Simulation summary

Calculations on Sc2Au4ZnIn (space group R-3m) with r²SCAN yield an absorption of a small sphere in water (400 to 700 nm) of 24 μm²/μm³ and an absorption of a small sphere in water (700 to 1350 nm) of 4.0 μm²/μm³.

With r²SCAN, we obtain for Y2NiAu3Ga4 (space group P-4m2) an absorption of a small sphere in water (400 to 700 nm) of 21 μm²/μm³ and an absorption of a small sphere in water (700 to 1350 nm) of 6.0 μm²/μm³.

With r²SCAN, we obtain for ReB2-type ruthenium diboride an absorption of a small sphere in water (400 to 700 nm) of 11 μm²/μm³ and an absorption of a small sphere in water (700 to 1350 nm) of 5.3 μm²/μm³.

With r2SCAN+rVV10, we obtain for Nb2SeS3 (space group P3m1) an absorption of a small sphere in water (400 to 700 nm) of 6.2 μm²/μm³ and an absorption of a small sphere in water (700 to 1350 nm) of 3.3 μm²/μm³.

Calculations on HfIr6Ga5 (space group Immm) with r²SCAN yield an absorption of a small sphere in water (400 to 700 nm) of 14 μm²/μm³ and an absorption of a small sphere in water (700 to 1350 nm) of 4.8 μm²/μm³.

Calculations on MgZr2Sn (space group P4/mmm) with r²SCAN yield an absorption of a small sphere in water (400 to 700 nm) of 16 μm²/μm³ and an absorption of a small sphere in water (700 to 1350 nm) of 7.9 μm²/μm³.

Calculations on Ti4MnCo3 (space group P4/mmm) with r²SCAN yield an absorption of a small sphere in water (400 to 700 nm) of 7.7 μm²/μm³ and an absorption of a small sphere in water (700 to 1350 nm) of 4.2 μm²/μm³.

With r²SCAN, we obtain for La3Ni8Cu (space group R3m) an absorption of a small sphere in water (400 to 700 nm) of 13 μm²/μm³ and an absorption of a small sphere in water (700 to 1350 nm) of 3.9 μm²/μm³.

With r²SCAN, we obtain for Fe2NiGa (space group I4/mmm) an absorption of a small sphere in water (400 to 700 nm) of 20 μm²/μm³ and an absorption of a small sphere in water (700 to 1350 nm) of 5.1 μm²/μm³.

With r²SCAN, we obtain for La2RhGe3 (space group P6/mmm) an absorption of a small sphere in water (400 to 700 nm) of 15 μm²/μm³ and an absorption of a small sphere in water (700 to 1350 nm) of 5.4 μm²/μm³.

Calculations on CaMgZn11 (space group C2/m) with r²SCAN yield an absorption of a small sphere in water (400 to 700 nm) of 8.5 μm²/μm³ and an absorption of a small sphere in water (700 to 1350 nm) of 2.6 μm²/μm³.

Calculations on PdPt3Sb8 (space group R-3) with r²SCAN yield an absorption of a small sphere in water (400 to 700 nm) of 7.9 μm²/μm³ and an absorption of a small sphere in water (700 to 1350 nm) of 2.2 μm²/μm³.